Computed values

- open-framework silicon (Si24) [Cmcm, #63], +1.6% uniaxial strain along [010], other dimensions held: DFT-LDA energy relative to the unstrained cell 3.337 meV/atom, uniaxial stress, positive in tension 3.116 GPa
- cubic spinel germanium nitride, -1.5% uniaxial strain along [111]: r2SCAN meta-GGA energy relative to the unstrained cell 3.891 meV/atom, uniaxial stress, positive in tension -8.432 GPa
- V3Se4 [P-1, #2], +2.25% uniaxial strain along [100]: MACE-MPA-0 (machine-learned potential) energy relative to the unstrained cell 3.146 meV/atom, uniaxial stress, positive in tension 2.353 GPa
- TiPt4Al [Cmmm, #65], +1% biaxial strain in the (001) plane: PET-MAD-S 1.6 (machine-learned potential) energy relative to the unstrained cell 1.930 meV/atom, mean in-plane stress, positive in tension 2.023 GPa
- Mg2Si2PSbAs2 [C2, #5], +3% biaxial strain in the (001) plane: MACE-MPA-0 (machine-learned potential) energy relative to the unstrained cell 13.04 meV/atom, mean in-plane stress, positive in tension 2.760 GPa
- ScAl2N3 [P-6m2, #187], -1.5% uniaxial strain along [1-100]: MACE-MPA-0 (machine-learned potential) energy relative to the unstrained cell 1.247 meV/atom, uniaxial stress, positive in tension -2.318 GPa
- Ba2LaTaO6 [R-3, #148], +1.5% uniaxial strain along [1-100], other dimensions held: r2SCAN meta-GGA energy relative to the unstrained cell 1.781 meV/atom, uniaxial stress, positive in tension 2.894 GPa
- wurtzite AlN [P63mc], -1% uniaxial strain along [0001]: PET-OMAD-S (machine-learned potential) energy relative to the unstrained cell 1.106 meV/atom, uniaxial stress, positive in tension -3.208 GPa
- In2Al3N5 [R3m, #160], -1% biaxial strain in the (0001) plane: DFT (PBEsol) energy relative to the unstrained cell 2.800 meV/atom, mean in-plane stress, positive in tension -3.675 GPa
- zinc silicon phosphide [Pna21, #33], -0.75% uniaxial strain along [100]: MACE-MPA-0 (machine-learned potential) energy relative to the unstrained cell 0.364 meV/atom, uniaxial stress, positive in tension -0.794 GPa
- Ga4AlSb5 [Cm, #8], +1.5% uniaxial strain along [0001]: DFT (PBEsol) (remark: doubtful: it relaxed to a cell whose proportions differ from the given one's by over 8%) energy relative to the unstrained cell 1.788 meV/atom, uniaxial stress, positive in tension 1.393 GPa
- Ta2TiSiC4 [P3m1, #156], -1% biaxial strain in the (10-10) plane: MACE-MPA-0 (machine-learned potential) energy relative to the unstrained cell 2.033 meV/atom, mean in-plane stress, positive in tension -2.550 GPa